Calculations on a neutral interstitial oxygen atom (O_i) in TiW (R3) (32-atom host supercell) with HSE06 (remark: doubtful: the average over energy may be far from the value at the Fermi level itself, and can even change the other way) yield a density of states within about 0.4 eV of the Fermi energy of 0.640 states/eV per atom. With r2SCAN, we obtain for a palladium-on-rhodium substitution (PdRh) in Ti2Rh (I4/mmm) (on 1 of 9 sublattice sites) a density of states within about 0.4 eV of the Fermi energy of 0.586 states/eV per atom. With PBEsol, we obtain for hcp calcium a density of states within about 0.4 eV of the Fermi energy of 1.471 states/eV per atom, a shear modulus (VRH average) of 9.03 GPa, an aggregate Young's modulus Y (VRH) of 23.22 GPa, a stiffness matrix element C11 of 29.79 GPa, a stiffness matrix element C12 of 14.98 GPa and a stiffness matrix element C13 of 8.10 GPa. Experimentally, Ca (Fm-3m) has a shear modulus of 7.38 GPa (348 K). Experimentally, Ca (fcc, Fm-3m) has a Young's modulus of 19.6 GPa (300 K, annealed). Calculations on SnPtS2SeTe (Cm) with optB88-vdW yield a density of states within about 0.4 eV of the Fermi energy of 0.123 states/eV per atom and a Pt2S2SeTe–Sn2S2SeTe mixing energy (Cm endmembers as reference) of -42.57 meV atom⁻¹. With PBEsol, we obtain for a cadmium-on-aluminum substitution (CdAl) (site 3 of 5) in ZnGa3Al12 (P4/mmm) (on 1 of 24 sublattice sites) a density of states within about 0.4 eV of the Fermi energy of 0.367 states/eV per atom. With HSE06, we obtain for a neutral missing iron atom (VFe) (11-fold site) in FeNiB (Pmma) (36-atom host supercell) a density of states within about 0.4 eV of the Fermi energy of 0.259 states/eV per atom, a DOS spin polarization near E_F of -32.90 %, a total magnetic moment per cell of 35.67 Bohr magnetons and a largest atomic spin magnetic moment of 3.257 Bohr magnetons. With MS0, we obtain for SnGePb10 (P3m1) a density of states within about 0.4 eV of the Fermi energy of 0.258 states/eV per atom. Calculations on a neutral missing gold atom (VAu) in Sr2Au (I4/mcm) (24-atom host supercell) with r2SCAN+D4 yield a density of states within about 0.4 eV of the Fermi energy of 0.768 states/eV per atom. Calculations on Ag substituting for Mg (10-fold site) in SrMg5Zn2 (Immm) (1 in 15) with HISS yield a density of states within about 0.4 eV of the Fermi energy of 0.408 states/eV per atom. Calculations on neutral gold on the silver site (AuAg) (site 1 of 3) in Au4Ag3Bi (Pmma) (32-atom host supercell) with r2SCAN (remark: doubtful) yield a density of states within about 0.4 eV of the Fermi energy of 0.263 states/eV per atom. Calculations on Zr3InC (Pm-3m) with r2SCAN yield a density of states within about 0.4 eV of the Fermi energy of 0.502 states/eV per atom. Calculations on a bismuth-on-tin substitution (BiSn) in HfNi6Sn (P4/mmm) (on 1 of 4 sublattice sites) with r2SCAN+SOC (remark: doubtful: the average over energy may be far from the value at the Fermi level itself, and can even change the other way) yield a density of states within about 0.4 eV of the Fermi energy of 0.490 states/eV per atom. With HISS, we obtain for CuRh2Sn2 (Pmma) a density of states within about 0.4 eV of the Fermi energy of 0.345 states/eV per atom. Calculations on HfZr3Ni2Ga6 (R3m) with PBEsol yield a density of states within about 0.4 eV of the Fermi energy of 0.793 states/eV per atom, a shear modulus (VRH average) of 79.33 GPa, an aggregate Young's modulus Y (VRH) of 200.6 GPa, a maximum phonon frequency at Γ (simulation cell) of 299.5 cm⁻¹, a Hf2NiGa3–Zr2NiGa3 mixing energy (R-3m endmembers as reference) of 0.526 meV atom⁻¹ and a Poisson's ratio ν_H in the Hill approximation of 0.264. With vdW-DF3-opt2, we obtain for a zirconium-on-calcium substitution (ZrCa) (next to 8 In, 3 Pt and 2 Sn) in Ca2Pt2In3Sn (Cm) (on 1 of 8 sublattice sites) a density of states within about 0.4 eV of the Fermi energy of 0.387 states/eV per atom. With PBEsol, we obtain for a neutral missing copper atom (VCu) in MgCuO2 (Cmme) (32-atom host supercell) a density of states within about 0.4 eV of the Fermi energy of 0.313 states/eV per atom.